GeH2ClI [Pna21] was studied in HSE06+D3, where its unit cell volume (40 atoms) equals 1052 Å³.
Within DFT-r2SCAN, lanthanum palladium zinc phosphide (La3Pd3ZnP2) [P6_3/mmc] is found to have a unit cell volume (Z = 2) of 393.5 Å³.